Simulation summary

formula, space group, method, result
RbTaTeO₆, "Imma, orthorhombic", r²SCAN, "hole effective mass along the b axis 1.1 m₀; hole effective mass along the c axis 4.9 m₀; m*h,a 8.4 m₀"
Sb₂TeSe₂, "Pnma, orthorhombic", r²SCAN+rVV10, "hole effective mass along the b axis 0.077 m₀; hole effective mass along the c axis 0.31 m₀; m*h,a 0.32 m₀"
Sr₈AsP₃Cl₄, "R3̄m, rhombohedral", r²SCAN+rVV10, mh (∥ ab) 2.4 m₀; hole effective mass along the c axis 5.8 m₀
C11H15ClN2O2, P21/m, r²SCAN+rVV10, hole effective mass along the b axis 3.7 m₀